Formula & Space group & Functional & Result \\
\hline
CdPd$_2$Te$_3$ & P$\bar{3}$m1, trigonal & r2SCAN+rVV10 & net moment per formula unit 0.00 μB \\
Cs$_3$LiPu$_2$Cl$_9$ & P$\bar{3}$m1, trigonal & r2SCAN+rVV10 & total magnetic moment per formula unit 11.00 μB \\